Crystal, Symmetry, Theory, Result
CdAlSbTe, R3m, HSE, "unit cell volume (hexagonal axes, 12 atoms) 383.6 Å³"
orthorhombic copper monotelluride, -, vdW-DF-cx, volume of the unit cell (Z = 2) 87.80 Å³
Zn(IO3)2 (zinc iodate), P3, r2SCAN+rVV10, volume of the unit cell (9 atoms) 124.6 Å³; volume per atom 13.85 Å³
MgHg2S3, Cm, PET-OMat-S (machine-learned potential), unit-cell volume 614.1 Å³; number of atoms in the cell 24; volume per atom 25.59 Å³
HgCd4Se5, R3m, HSE06+D3, unit cell volume (hexagonal axes) 834.6 Å³; number of atoms in the cell 30
Ti3Al4, I4/mmm, BEEF-vdW, conventional cell volume (Z = 2) 228.5 Å³; volume per atom 16.32 Å³
CrTi3N3, P4/mmm, r²SCAN, unit cell volume (7 atoms) 72.24 Å³; volume per atom 10.32 Å³
AlSeBr, P63mc, r2SCAN+rVV10, unit cell volume (6 atoms) 163.0 Å³